r2SCAN meta-GGA gives the Sc-Hf-In compound ScHfIn2 in #123 a mean Bader charge on scandium atoms of 1.21 e, a mean Bader charge on hafnium atoms of 0.80 e and a mean Bader charge on indium atoms of -1.00 e.
r2SCAN meta-GGA predicts that Y4C3 in I-43d has a mean Bader charge on yttrium atoms of 1.71 e and a mean Bader charge on carbon atoms of -2.28 e.
DFT (PBEsol) predicts that TiNbCN in #164 has a bulk modulus B of 285 GPa.
r2SCAN meta-GGA gives ZrCrZn11 in C2/m a mean Bader charge on zirconium atoms of 1.45 e, a mean Bader charge on chromium atoms of 0.42 e and a mean Bader charge on zinc atoms of -0.17 e.
r2SCAN+rVV10 with HSE06 band edges predicts that monoclinic Al2Ge2O7(110) on a monoclinic BiScO3(010) substrate has a ΔE_v (Al2Ge2O7 relative to BiScO3) of -1.08 eV and a ΔE_c (Al2Ge2O7 relative to BiScO3) of 0.991 eV.
r2SCAN+rVV10 gives the tetragonal Ga2AsP(112) [zincblende (110)]/cubic GaN(110) interface an ideal work of separation of 1.61 J/m², a shortest nearest-neighbor distance across the interface of 1.93 Å and an interface dipole Δ of 0.187 eV.
r2SCAN meta-GGA predicts that strontium bismuth rhodium oxide (Sr3BiRhO6) in #167 has a Fröhlich coupling constant α for electrons of 5.58, a valence-band Fröhlich constant of 3.61, an E_bind of the hole polaron of 183 meV, an effective mass of the hole polaron of 5.1 m0 and a mean energy of the longitudinal polar phonons of 48 meV.
r2SCAN+U gives magnesium manganese oxide (MgMnO3) in #148 a √⟨u_c²⟩ of Mg at 298 K of 0.070 Å, a u_rms,⊥c(Mg, 298 K) of 0.068 Å, a √⟨u_c²⟩ of Mn at 298 K of 0.054 Å, a u_rms,⊥c(Mn, 298 K) of 0.051 Å, a √⟨u_c²⟩ of O at 298 K of 0.068 Å and a u_rms,⊥c(O, 298 K) of 0.065 Å.
HSE06 + spin-orbit coupling predicts that BaLaCuTe2Se in Cmcm has a ratio of a-axis electrical conductivity to relaxation time at 600 K without doping of 4e-05 ×10¹⁸ per Ω m s, a ratio of a-axis electrical conductivity to relaxation time at 900 K without doping of 0.0040 ×10¹⁸ per Ω m s, an undoped electrical conductivity over relaxation time along the b axis at 600 K of 2.5e-05 ×10¹⁸ per Ω m s, an undoped electrical conductivity over relaxation time along the b axis at 900 K of 0.0025 ×10¹⁸ per Ω m s, an undoped electrical conductivity over relaxation time along the c axis at 600 K of 1.4e-05 ×10¹⁸ per Ω m s and an undoped electrical conductivity over relaxation time along the c axis at 900 K of 0.0014 ×10¹⁸ per Ω m s.
r2SCAN+rVV10 predicts that the rhombohedral KLaO2(10-14)/normal spinel MgIn2S4(100) interface has an ideal work of separation of 0.606 J/m², a shortest nearest-neighbor distance across the interface of 2.00 Å and an interface dipole Δ of -1.54 eV.
r2SCAN meta-GGA gives calcium platinum phosphide (Ca3Pt2P3) in #63 a volume-normalised absorption cross-section of a small spherical particle in water over 400–700 nm of 13 μm²/μm³ and a volume-normalised absorption cross-section of a small spherical particle in water over 700–1350 nm of 7.3 μm²/μm³.
r2SCAN meta-GGA gives lanthanum vanadium iridium silicide (La2VIr4Si3) in #115 a size of the spin moment per vanadium atom with spin-orbit interaction included of 0.88 μB.
r2SCAN meta-GGA gives barium bismuth copper fluoride (BaBiCuF7) in #13 a computed min. direct gap of 1.77 eV.
r2SCAN meta-GGA gives YZnAlGe2 in P3m1 an intraband plasma frequency of 2.52 eV, a root-mean-square Fermi velocity of 5.61 ×10⁵ m/s, a ρλ of 48.0 ×10⁻¹⁶ Ω m², a lowest plasma frequency ω_p of 2.05 eV, a plasma frequency along the direction where it is highest of 2.73 eV and a ρ × λ (best axis) of 39.8 ×10⁻¹⁶ Ω m².
r2SCAN meta-GGA gives NiAs-type magnesium sulfide a density ρ of 2.646 g cm⁻³, a mean nearest-neighbour distance of 2.606 Å, an a of 3.645 Å, a c of 6.147 Å and an average distance from the S site to its 6 nearest neighbors of 2.606 Å. As measured, MgS (Fm-3m) has a density of 2.68 g/cm³ (pycnometry).
r2SCAN+rVV10 gives amorphous Ga39In39Zn22 oxide (remark: a learned potential made the glass; this method failed its lab check; its conductivities tend to be low) an Allen-Feldman thermal conductivity at 100 K of 0.451 W/m-K, an Allen-Feldman thermal conductivity at 150 K of 0.585 W/m-K, an Allen-Feldman thermal conductivity at 200 K of 0.675 W/m-K, an Allen-Feldman thermal conductivity at 250 K of 0.737 W/m-K, an Allen-Feldman thermal conductivity at 400 K of 0.831 W/m-K and an Allen-Feldman thermal conductivity at 500 K of 0.859 W/m-K.